Calculations on Cs3GaGe2O7 [C2/c] with r²SCAN yield a me* (12° from [001]) of 0.41 m_0, a me*[010] of 0.45 m_0 and a me* (12° from a*) of 0.47 m_0.
Calculations on Ca2MnTaO6 (calcium manganese tantalum oxide) [P-1] with r2SCAN+U yield a c-axis electron effective mass of 0.50 m_0 and an electron effective mass along [1−10] of 2.6 m_0.
Calculations on Rb2Na3IO6 [C2/m] with r²SCAN yield an electron effective mass along a direction 6° from [101] of 0.46 m_0, an electron effective mass along [10−1] of 0.53 m_0 and a me*[010] of 0.54 m_0.
With r2SCAN+U, we obtain for Sr3CoTaO7 (strontium cobalt tantalum oxide) [Aea2] an effective mass of electrons along the crystallographic a axis of 0.37 m_0 and a me*[010] of 0.39 m_0.
With r²SCAN, we obtain for Sr6Al7O16F [I-42d] an ab-plane effective electron mass of 0.54 m_0 and a c-axis electron effective mass of 0.58 m_0.
With r2SCAN+rVV10, we obtain for Ce2USe5 (cerium uranium selenide) [Pnma] a me*[010] of 0.89 m_0, an effective mass of electrons along the crystallographic a axis of 1.6 m_0 and a c-axis electron effective mass of 1.9 m_0.
With r²SCAN, we obtain for Ba4Nb2TeO12 [R3m] an ab-plane effective electron mass of 1.1 m_0 and a c-axis electron effective mass of 20 m_0.
Calculations on Ba3InS4Cl [I4/mcm] with r2SCAN+rVV10 yield an ab-plane effective electron mass of 0.52 m_0 and a c-axis electron effective mass of 0.53 m_0.
Calculations on K5(PO4)F2 [Amm2] with r²SCAN yield a me*[010] of 0.59 m_0, a c-axis electron effective mass of 0.63 m_0 and an effective mass of electrons along the crystallographic a axis of 0.66 m_0.
Calculations on Ca2YOsO6 (calcium yttrium osmium oxide) [P2_1/c] with r²SCAN yield a me*[010] of 0.65 m_0 and an effective mass of electrons along the crystallographic a axis of 1.0 m_0.
Calculations on Cs2TlMg2Br7 (cesium thallium magnesium bromide) [I4/mmm] with r2SCAN+rVV10 yield an ab-plane effective electron mass of 0.35 m_0 and a c-axis electron effective mass of 1.4 m_0.
With r²SCAN, we obtain for NaZnF4 (sodium zinc fluoride) [P2_1/c] a me* (3° from [001]) of 2.6 m_0, a me*[010] of 5.5 m_0 and a me* (3° from a*) of 24 m_0.
Calculations on AlAs3S5Cl4 [P21/m] with r2SCAN+rVV10 yield an effective mass of electrons along the crystallographic a axis of 1.3 m_0, a me*[010] of 7.6 m_0 and a conduction-band effective mass normal to the (001) plane of 26 m_0.
With r2SCAN+U, we obtain for RbCrMo2O8 (rubidium chromium molybdenum oxide) [P-3] an ab-plane effective electron mass of 1.7 m_0 and a c-axis electron effective mass of 11 m_0.
With r²SCAN, we obtain for LiTlBi2O6 [R3] an ab-plane effective electron mass of 0.69 m_0 and a c-axis electron effective mass of 0.86 m_0.
Calculations on Ag2FeI4 (silver iron iodide) [I-42m] with r2SCAN+U+rVV10 yield an ab-plane effective electron mass of 16 m_0 and a c-axis electron effective mass of 8.4 m_0.
With r2SCAN+rVV10, we obtain for Li2CuPuCl8 (lithium copper plutonium chloride) [P-1] a me*[010] of 30 m_0.
With r2SCAN+rVV10, we obtain for Cs3FeSe3 (cesium iron selenide) [Cmce] a me*[010] of 14 m_0.
Calculations on SrCoOSe [P6_3mc] with r²SCAN yield an ab-plane effective electron mass of 4.3 m_0 and a c-axis electron effective mass of 10 m_0.
Calculations on C24H16Cl2CuN2O4 [P-1] with r2SCAN+rVV10 yield an effective mass of electrons at an angle of 15° to the crystallographic b axis of 0.81 m_0 and a me* (15° from a*) of 2.7 m_0.
With r²SCAN, we obtain for SrAgF4 (strontium silver fluoride) [C2/m] an electron effective mass at 21° from c* of 9.3 m_0 and a me*[010] of 31 m_0.
Calculations on SrV2O6 [C2/m] with r²SCAN yield a me*[010] of 5.8 m_0 and an electron effective mass at 22° from c* of 18 m_0.
Calculations on CaTcO3 [Pnma] with r²SCAN yield a me*[010] of 0.57 m_0, an effective mass of electrons along the crystallographic a axis of 0.73 m_0 and a c-axis electron effective mass of 0.78 m_0.
With r2SCAN+rVV10, we obtain for C20H14CdO10 [P-1] an electron effective mass along a direction 9° from [011] of 4.3 m_0 and an electron effective mass along a direction 6° from [110] of 18 m_0.